HSE06 predicts that Ag3MnCa2Ge4 (space group C222) has an average DOS within approximately ±0.4 eV of the Fermi level of 0.247 states/eV per atom, a near-EF spin polarization of -2.72 %, a maximum atom-resolved spin moment of 4.347 Bohr magnetons and an E_mix (ref. CaAg2Ge2 and CaMn2Ge2, both I4/mmm) of -13.98 meV per atom.